DFT results

Formula & Symmetry & Functional & Remark & Coefficient of linear expansion at 300 K averaged over the three principal axes [10⁻⁶/K] & Heat-capacity-weighted average of the mode Grüneisen parameters at 300 K & Heat capacity at constant pressure (300 K) [J/(mol K)] & Entropy at 298.15 K [J/(mol K)] \\
\hline
Sc$_{3}$BSn & Pm$\bar{3}$m, No. 221 & DFT-PBEsol & doubtful: differences from other cells or methods may come from unequal k-meshes, smearings or other settings & 8.873 & 1.287 & 109.20 & 136.80 \\
MgZnGe2O6 & R3 & PET-OMAD-S (machine-learned potential) & - & 7.494 & 1.245 & 185.5 & 162.2 \\
CaLaPb$_{6}$ & Fm$\bar{3}$m, No. 225 & PET-OMAD-S (machine-learned potential) & - & 24.54 & 2.149 & 206.88 & 442.64 \\
Sc$_{6}$In$_{2}$CN & Fm$\bar{3}$m, No. 225 & PET-OMAD-S (machine-learned potential) & - & 7.595 & 1.157 & 219.3 & 258.2 \\